{"formula": "Ba4AsPO", "sg": "No. 63", "xc": "r2SCAN+rVV10", "principal EFG component Vzz at the O site [×10²¹ V/m²]": 5.18, "EFG asymmetry parameter η at the O site": 0.00, "O quadrupolar coupling constant CQ (absolute value) [MHz]": 3.20, "frequency of the uppermost O NQR line [MHz]": 0.961}
{"formula": "Ag3Zn3Ga", "sg": "P-1", "xc": "DFT (r2SCAN)", "principal EFG component Vzz at the Ga site [×10²¹ V/m²]": -4.75, "EFG asymmetry parameter η at the Ga site": 0.97, "Ga quadrupolar coupling constant CQ (absolute value) [MHz]": 19.6, "frequency of the uppermost Ga NQR line [MHz]": 11.2}
{"formula": "Ca3BiTe", "sg": "No. 64", "xc": "r2SCAN+rVV10", "principal EFG component Vzz at the Bi site [×10²¹ V/m²]": 16.5, "EFG asymmetry parameter η at the Bi site": 0.37, "Bi quadrupolar coupling constant CQ (absolute value) [MHz]": 168, "frequency of the uppermost Bi NQR line [MHz]": 27.7, "principal EFG component Vzz at the Te site [×10²¹ V/m²]": 8.77, "EFG asymmetry parameter η at the Te site": 0.05}
{"formula": "WRh5Pt6", "sg": "Immm", "xc": "DFT (r2SCAN)", "principal EFG component Vzz at the W site [×10²¹ V/m²]": -1.93, "EFG asymmetry parameter η at the W site": 0.73}
{"formula": "BaCaMoF7", "sg": "No. 14", "xc": "r2SCAN+U", "principal EFG component Vzz at the Ba site [×10²¹ V/m²]": 5.32, "EFG asymmetry parameter η at the Ba site": 0.69, "Ba quadrupolar coupling constant CQ (absolute value) [MHz]": 30.4, "frequency of the uppermost Ba NQR line [MHz]": 16.3, "principal EFG component Vzz at the Ca site [×10²¹ V/m²]": 1.79, "EFG asymmetry parameter η at the Ca site": 0.67}
{"formula": "Sr2Pt2Au", "sg": "No. 15", "xc": "DFT (r2SCAN)", "principal EFG component Vzz at the Sr site [×10²¹ V/m²]": 5.27, "EFG asymmetry parameter η at the Sr site": 0.58, "Sr quadrupolar coupling constant CQ (absolute value) [MHz]": 38.9, "frequency of the uppermost Sr NQR line [MHz]": 6.31}
{"formula": "Tl2CuMnS4", "sg": "Fddd", "xc": "DFT (r2SCAN)", "principal EFG component Vzz at the Tl site [×10²¹ V/m²]": -6.33, "EFG asymmetry parameter η at the Tl site": 0.45, "principal EFG component Vzz at the Cu site [×10²¹ V/m²]": 0.94, "EFG asymmetry parameter η at the Cu site": 0.47, "Cu quadrupolar coupling constant CQ (absolute value) [MHz]": 4.99, "frequency of the uppermost Cu NQR line [MHz]": 2.58}
{"formula": "C3H2CuN7", "sg": "No. 14", "xc": "r2SCAN+rVV10", "principal EFG component Vzz at the Cu site [×10²¹ V/m²]": 2.91, "EFG asymmetry parameter η at the Cu site": 0.94, "Cu quadrupolar coupling constant CQ (absolute value) [MHz]": 15.5, "frequency of the uppermost Cu NQR line [MHz]": 8.81}
{"formula": "V14Al", "sg": "No. 136", "xc": "DFT (r2SCAN)", "principal EFG component Vzz at the Al site [×10²¹ V/m²]": 1.01, "EFG asymmetry parameter η at the Al site": 0.26, "Al quadrupolar coupling constant CQ (absolute value) [MHz]": 3.57, "frequency of the uppermost Al NQR line [MHz]": 1.06}
{"formula": "Ca3RhSn", "sg": "No. 69", "xc": "DFT (r2SCAN)", "principal EFG component Vzz at the Rh site [×10²¹ V/m²]": -8.31, "EFG asymmetry parameter η at the Rh site": 0.89, "principal EFG component Vzz at the Sn site [×10²¹ V/m²]": 5.77, "EFG asymmetry parameter η at the Sn site": 0.36}
{"formula": "ZnFe2(AsO4)2(OH)2", "sg": "P21/c", "xc": "r2SCAN+U", "principal EFG component Vzz at the H site [×10²¹ V/m²]": 3.59, "EFG asymmetry parameter η at the H site": 0.06, "H quadrupolar coupling constant CQ (absolute value) [MHz]": 0.248, "frequency of the uppermost H NQR line [MHz]": 0.189, "principal EFG component Vzz at the As site [×10²¹ V/m²]": -2.07, "EFG asymmetry parameter η at the As site": 0.12}
{"formula": "Hf2ZrGaN", "sg": "No. 63", "xc": "DFT (r2SCAN)", "principal EFG component Vzz at the Hf site [×10²¹ V/m²]": 10.2, "EFG asymmetry parameter η at the Hf site": 0.17, "Hf quadrupolar coupling constant CQ (absolute value) [MHz]": 829, "frequency of the uppermost Hf NQR line [MHz]": 177, "principal EFG component Vzz at the Zr site [×10²¹ V/m²]": 12.7, "EFG asymmetry parameter η at the Zr site": 0.14}